First-principles data

double perovskite Sr₂TmRuO₆ by r2SCAN shifted to the HSE06 gap → index of refraction at 589 nm along a principal axis tilted 10° from a 2.34, real part of the refractive index for E ∥ b at 589 nm 2.35, refractive index at 589 nm nearly normal to the ab plane 2.40
Tl₂Cu₂NpS₄ (No. 12) by r2SCAN shifted to the HSE06 gap → real part of the refractive index for E ∥ b at 589 nm 3.28, n (λ = 589 nm, E at 4° to c) 3.36, refractive index at 589 nm for light polarized almost perpendicular to the bc plane 4.11
NdPm2SmN4 (P2/m) by r2SCAN shifted to the HSE06 gap → real part of the refractive index for E ∥ b at 589 nm 2.69, n (λ = 589 nm, E at 46° to c) 2.70, index of refraction at 589 nm along a principal axis tilted 26° from a 2.70
Ca₂PtH₄ (No. 59) by r2SCAN shifted to the HSE06 gap → real part of the refractive index for E ∥ a at 589 nm 3.61, real part of the refractive index for E ∥ b at 589 nm 2.55, refractive index n_c at 589 nm 3.54
C₁₂H₁₀O₂S₂ (No. 14) by r2SCAN+rVV10 shifted to the HSE06 gap → refractive index at 589 nm for light polarized almost perpendicular to the bc plane 1.87, real part of the refractive index for E ∥ b at 589 nm 2.01, n (λ = 589 nm, E at 4° to c) 2.17
C₄H₃CuI₂N₂ (No. 14) by r2SCAN+rVV10 shifted to the HSE06 gap → index of refraction at 589 nm along a principal axis tilted 16° from a 2.04, real part of the refractive index for E ∥ b at 589 nm 2.67, n (λ = 589 nm, E at 20° to c) 3.55
Cs₂Se₃ (No. 36) by r2SCAN+rVV10 shifted to the HSE06 gap → real part of the refractive index for E ∥ a at 589 nm 3.04, real part of the refractive index for E ∥ b at 589 nm 2.10, refractive index n_c at 589 nm 2.34
TlCaVO₄ (No. 11) by r2SCAN+rVV10 shifted to the HSE06 gap → real part of the refractive index for E ∥ b at 589 nm 1.99, n (λ = 589 nm, E at 3° to c) 2.05, refractive index at 589 nm for light polarized almost perpendicular to the bc plane 2.06
Rb₃UCl₇ (No. 8) by r2SCAN+U shifted to the HSE06 gap → real part of the refractive index for E ∥ a at 589 nm 1.63, refractive index at 589 nm normal to the ab plane 1.66, real part of the refractive index for E ∥ b at 589 nm 1.66
C₄H₁₄F₂N₂O₁₀P₂U₂ (No. 2) by r2SCAN+rVV10 shifted to the HSE06 gap → n (λ = 589 nm, E at 36° to c) 1.67, refractive index at 589 nm for light polarized at 14° to b 1.68, index of refraction at 589 nm along a principal axis tilted 6° from a 1.76
K2MgSnPo4 (I-42m) by r2SCAN+rVV10 shifted to the HSE06 gap → ordinary refractive index at 589 nm 3.86, refractive index n_c at 589 nm 4.47
Tl₅I₂Br₃ (No. 12) by r2SCAN+rVV10 shifted to the HSE06 gap → real part of the refractive index for E ∥ b at 589 nm 2.42, n (λ = 589 nm, E at 16° to c) 2.45, index of refraction at 589 nm along a principal axis tilted 20° from a 2.46